Within SevenNet-l3i5 (machine-learned potential), monoclinic LuGaNb2O8 (space group Cm) is found to have a cell volume of 338.9 Å³, a number of formula units Z of 2 and a volume per atom of 14.12 Å³. tetragonal ScCu4ZnAl2 (space group P4/mmm) was studied in HSE, where its volume of the conventional unit cell equals 113.8 Å³, its number of atoms in the cell equals 8 and its volume per atom equals 14.23 Å³. tetragonal MgZn2Te3 (space group I-4m2) was studied in GGA-PBE, where its unit cell volume (12 atoms) equals 372.0 Å³. Within GGA-PBEsol, tetragonal AgBiF4 (space group P4/mmm) is found to have a volume of the conventional unit cell of 90.13 Å³ and a number of atoms in the cell of 6. Within GGA-PBEsol, cubic K2CuSbBr6 (space group Fm-3m) is found to have a cell volume V of 1224 Å³ and a number of formula units Z of 4. Within LDA, Ru is found to have a cell volume V (2 atoms) of 26.18 Å³. Within r²SCAN, thortveitite-type Sc2Ge2O7 is found to have a unit cell volume of 274.3 Å³, a number of formula units Z of 2 and a volume per atom of 12.47 Å³. Within GGA-PBEsol, hexagonal LaRu3Si2 (space group P6/mmm) is found to have a cell volume V (6 atoms) of 98.03 Å³. Within HSE, tetragonal Sr2GaTaO6 (space group P4/mbm) is found to have a cell volume of 245.8 Å³ and a number of formula units Z of 2. Within r²SCAN+rVV10, Rb2AgVSe4 (space group Fddd) is found to have a volume of the unit cell (Z = 8) of 1934 Å³ and a volume per atom of 30.22 Å³. Within TM, CaO2 (space group Cmcm) (remark: doubtful: it relaxed to a cell whose proportions differ from the given one's by over 8%) is found to have a volume of the conventional unit cell of 166.0 Å³ and a number of atoms in the cell of 12. Within rev-vdW-DF2, TlHgCl3 (space group Pnma) is found to have a unit cell volume (20 atoms) of 555.0 Å³ and a volume per atom of 27.75 Å³. Within r²SCAN, MAX-phase Mo2GaC is found to have a volume of the conventional unit cell (8 atoms) of 105.9 Å³. tetragonal Mn2Co5RhAl8 (space group I4/mmm) was studied in MACE-MPA-0 (machine-learned potential), where its unit cell volume (Z = 2) equals 391.8 Å³ and its volume per atom equals 12.24 Å³. SnGeS4 (space group I-4) was studied in r²SCAN, where its cell volume V equals 318.2 Å³ and its number of formula units Z equals 2. Within GGA-PBEsol, ZnSe (space group P63/mmc) is found to have a unit cell volume (Z = 2) of 73.87 Å³. Within r²SCAN, GaAl3P3Bi (space group R3m) is found to have a unit cell volume (hexagonal axes) of 551.0 Å³, a number of formula units Z of 3 and a volume per atom of 22.96 Å³. tetragonal YSiGeNbS8 (space group I-4m2) was studied in r²SCAN, where its volume of the unit cell equals 527.4 Å³ and its number of formula units Z equals 2. Within HSE, tetragonal double perovskite Sr2CaWO6 is found to have a unit-cell volume (Z = 2) of 276.4 Å³. Within HSE, rhombohedral Pb2HfTiO6 (space group R3m) is found to have a volume of the conventional unit cell (hexagonal axes) of 399.6 Å³, a number of atoms in the cell of 30 and a volume per atom of 13.32 Å³. tetragonal Li2CuPS4 (space group I-4) was studied in WC, where its conventional cell volume equals 297.5 Å³ and its number of atoms in the cell equals 16. Within MACE-MPA-0 (machine-learned potential), Ba3SrHf2Se4S4 (space group P1) is found to have a cell volume V of 459.0 Å³, a number of formula units Z of 1 and a volume per atom of 32.78 Å³. orthorhombic CdHgIr2O6 (space group Amm2) was studied in GGA-PBE, where its volume of the unit cell (20 atoms) equals 245.7 Å³. trigonal W2MoO6 (space group P3m1) was studied in rVV10, where its conventional cell volume equals 104.8 Å³, its number of atoms in the cell equals 9 and its volume per atom equals 11.64 Å³.